compound, symmetry, system, method, remark, result
monoclinic MnTi(PO₄)₂, P2₁/m, -, r²SCAN+U shifted to the HSE06 gap, -, n_∞ 1.84; ε_∞ 3.40; index of refraction at 589 nm 1.91; Δn (long-wavelength limit) 0.051; birefringence at a wavelength of 589 nm 0.051; constringence 13
orthorhombic Li₂PtO₂, Immm, -, r²SCAN, -, density ρ 7.66 g/cc; cohesion energy 4.37 eV/atom
trigonal ZrPt₄S₄Se₆, P3m1, -, HSE06+D3(BJ), doubtful: the gap is so narrow that the bands may be crossed or inverted, calculated lowest direct bandgap 0.954 eV
CaSb2O4, I4/mmm, -, SevenNet-0 (machine-learned potential), -, average volume per atom 15 A^3/atom
tetragonal ZrSiS, P4/nmm, electrons, r²SCAN with spin–orbit coupling, "The undoped crystal's own electrons and holes change the coefficient by 10 μV/K or more up to 10²⁰ per cm³ at 300 K, up to 10²¹ at 600 K and up to 10²¹ at 900 K, and the second set's often at heavier doping and lower temperature too. Those values, of which some even have their sign reversed, hang on the overlap, and on giving electrons and holes the same relaxation time. r2SCAN can close a real gap", thermoelectric power (TEP) at 900 K with doping of 1e+18 per cubic centimetre 20 μV/K; thermoelectric power (TEP) at 900 K with doping of 1e+19 per cubic centimetre 19 μV/K
"amorphous Hf–Al–Y–O (20.8 at.% Hf, 13.3 at.% Al, 1.8 at.% Y and 64.2 at.% O)", -, -, r²SCAN, a learned potential made the glass, ε_s 14.985
trigonal CsVMo₂O₈, P-3m1, -, r²SCAN+U and HSE06, has imaginary modes, highest polar LO phonon frequency 966 1/cm
tetragonal BaIn₂Te₄ (310) surface, I422, -, r²SCAN+rVV10, -, specific surface energy 0.5 J/m^2
orthorhombic CaMgAuAl, Cmc2₁, -, r²SCAN, -, DOS at the Fermi level 0.41 per eV per atom
CeVO3, P21/c, -, r²SCAN+U and PBEsol+U, -, static relative permittivity 24
rhombohedral Ag₃TeSe, R-3m, -, r²SCAN+rVV10, -, N_4d(E_F) of Ag in states/(eV·Ag atom) 0.002; N_5s(E_F) of Te in states/(eV·Te atom) 0.004; N_5p(E_F) of Te in states/(eV·Te atom) 0.011; N_4p(E_F) of Se in states/(eV·Se atom) 0.029
ordered Hf₀.₅Zr₀.₅O₂, P2₁, holes, PBEsol on HSE06 bands with spin–orbit coupling, -, m*_cond ∥ a at T = 300 K 6.8 m₀; 300 K effective mass for conductivity in the b direction 2.5 m₀; conductivity effective mass along the c axis at 300 K 1.2 m₀
LiTlCuF6, P-31c, -, r²SCAN, -, shortest Cu–F bond length 2.00 angstrom; shortest Li–F bond length 2.00 angstrom; shortest Tl–F bond length 2.19 angstrom
tetragonal Sc₂NiRh, P4/mmm, -, r²SCAN, -, main component V_zz of the EFG tensor at Sc -1.30 ×10²¹ V/m²; scandium electric field gradient (EFG) asymmetry parameter 0.43; absolute value of eQV_zz/h at the scandium nucleus 6.90 MHz; highest nuclear quadrupole resonance frequency of scandium 1.45 MHz; main component V_zz of the EFG tensor at Ni -0.07 ×10²¹ V/m²; nickel electric field gradient (EFG) asymmetry parameter 0.00
monoclinic Na₂NiF₅, C2/c, -, HSE, -, calculated E_g (direct) 3.77 eV
orthorhombic HfTaGa, Ima2, -, r²SCAN, -, Ga 4p electron count per atom (filled states) 2.5; centre of gravity of the occupied Ga 4p states with respect to the Fermi energy -2.93 eV
tetragonal BaPdAuGaSn, P4/nmm, -, r²SCAN, -, absolute value of eQV_zz/h at the palladium nucleus 168 MHz; highest nuclear quadrupole resonance frequency of palladium 50.3 MHz; main component V_zz of the EFG tensor at Ga -3.32 ×10²¹ V/m²; gallium electric field gradient (EFG) asymmetry parameter 0.00; absolute value of eQV_zz/h at the gallium nucleus 13.7 MHz; highest nuclear quadrupole resonance frequency of gallium 6.87 MHz
orthorhombic Sc₂CuGa₃, Pmm2, -, r²SCAN, -, imaginary part of the dielectric constant due to interband transitions at 0.5 eV 39; imaginary part of the dielectric constant due to interband transitions at 0.75 eV 29; imaginary part of the dielectric constant due to interband transitions at 1 eV 23; imaginary part of the dielectric constant due to interband transitions at 1.25 eV 25; imaginary part of the dielectric constant due to interband transitions at 1.5 eV 20; imaginary part of the dielectric constant due to interband transitions at 2 eV 18
monoclinic C₆H₈Cl₂O₄Pb₂, P2₁/c, -, r²SCAN+rVV10, -, main component V_zz of the EFG tensor at Pb 15.0 ×10²¹ V/m²; lead electric field gradient (EFG) asymmetry parameter 0.30; main component V_zz of the EFG tensor at Cl -2.78 ×10²¹ V/m²; chlorine electric field gradient (EFG) asymmetry parameter 0.52; absolute value of eQV_zz/h at the chlorine nucleus 5.50 MHz; highest nuclear quadrupole resonance frequency of chlorine 2.87 MHz
trigonal K₃Cu₂FeF₉, P-3m1, -, r²SCAN+U, -, net magnetization 0.2 Bohr magnetons per atom
monoclinic Ba₂ZnSbP, P2₁/m, electrons, HSE06 with spin–orbit coupling, -, maximum S²σ/τ at 300 K 17 ×10¹⁰ W/(m K² s); maximum S²σ/τ at 600 K 36 ×10¹⁰ W/(m K² s); maximum S²σ/τ at 900 K 50 ×10¹⁰ W/(m K² s)
monoclinic Ba₃CeTh₂P₆, C2/m, -, r²SCAN+rVV10, -, electron density-of-states effective mass 1.8 m₀; electron effective density of states (Nc) at 300 K 6.1e+19 per cm³; gap to the next-higher conduction band 0.04 eV; effective mass of holes 0.85 m₀; hole density-of-states effective mass 1.7 m₀; effective valence band density of states (300 K) 5.5e+19 per cm³
monoclinic Hg₂ZnTe₃, Cc, "Dy(Hg) center, crystallographic site 4a located at 0, 0.08, 0", HSE, 4f levels left out, (+/0) CTL above the VBM 0.66 eV; (+/0) CTL below the CBM 0.00 eV
Ag2SiO5, P-1, -, r²SCAN, -, average volume per atom 14 A^3/atom